1. Ag$_2$Ti [P6/mmm]: PBEsol+DMFT maximum long-time d-shell magnetic moment in the paramagnetic phase 0.350 μ_B, largest instantaneous d-shell magnetic moment 1.732 μ_B, mass enhancement factor 1.295
2. rhombohedral Al$_8$Mn$_5$, silicon atom occupying a manganese lattice site (next to 6 Al and 6 Mn), 1 out of 10: PBEsol+DMFT maximum long-time d-shell magnetic moment in the paramagnetic phase 2.670 μ_B, largest instantaneous d-shell magnetic moment 3.074 μ_B
3. CuCo7Ta3Nb [P3m1], +4.5% shear, axes [1-100] and [0001]: PBEsol+DMFT maximum long-time d-shell magnetic moment in the paramagnetic phase 0.351 μ_B, largest instantaneous d-shell magnetic moment 1.754 μ_B, mass enhancement factor 1.373
4. IrMo$_2$Ni [Pmmm]: PBEsol+DMFT maximum long-time d-shell magnetic moment in the paramagnetic phase 0.110 μ_B, largest instantaneous d-shell magnetic moment 1.757 μ_B, mass enhancement factor 1.214